crystal, theory, volume of the conventional unit cell [Å³], number of atoms in the cell
lanarkite-type lead oxymolybdate, rev-vdW-DF2, 561.3, 32